DFT results

Formula & Symmetry & System & Theory & Remark & Result \\
\hline
Rb₂TiBr₂Cl₄ & #139 & - & r2SCAN+D3(BJ) & doubtful & harmonic mean of the directional hole effective masses 1.264 m_e \\
Ag2CdTiTe4 & I-42m & - & r²SCAN & - & harmonic mean of the directional hole effective masses 0.700 m_e \\
ZrSiN2O & Cc & - & DFT-LDA & doubtful & harmonic mean of the directional hole effective masses 1.853 m_e \\
Ca3HfSnO7 & I4mm & - & r²SCAN & - & harmonic mean of the directional hole effective masses 1.302 m_e \\
CuAgAl2S2Se2 & P1 & - & HLE17 & - & harmonic mean of the directional hole effective masses 0.959 m_e \\
C6H4Br2O2Se & Pc & - & rVV10 & doubtful & harmonic mean of the directional hole effective masses 4.398 m_e \\
MgHg₂S₃ & #9 & - & GGA-PBEsol & - & harmonic mean of the directional hole effective masses 0.249 m_e; median optical transition energy E_med 4.295 eV \\
Ga3Al2P4Sb & Imm2 & +1.5% biaxial strain in the (001) plane & r²SCAN & doubtful & harmonic mean of the directional hole effective masses 0.271 m_e \\
Lu₃O₄Br & #123 & - & rMS-RPBEl & - & harmonic mean of the directional hole effective masses 1.179 m_e \\
Cs2KOBr & P4/mmm & - & r²SCAN & - & harmonic mean of the directional hole effective masses 0.958 m_e \\
KBe₄As₃ & #123 & - & GGA-PBEsol & - & harmonic mean of the directional hole effective masses 0.251 m_e; G_H 31.14 GPa; Hill Young's modulus E_H 76.90 GPa; elastic stiffness c11 143.1 GPa; elastic stiffness c12 5.57 GPa \\
Ga₄Al₃PAs₆ & #160 & - & GGA-PBEsol & - & harmonic mean of the directional hole effective masses 0.154 m_e \\